First-principles data

DFT (r2SCAN) predicts that InMo4Se8 [F-43m] has a VBM-referenced center of mass of the occupied Se 4p partial DOS of -3.31 eV. r²SCAN+U predicts that Cs2UI2Br4 [I4/mmm] has a VBM-referenced center of mass of the occupied I 5p partial DOS of -1.06 eV, a bromine 4p occupation number per atom of 5.4 and a VBM-referenced center of mass of the occupied Br 4p partial DOS of -1.88 eV.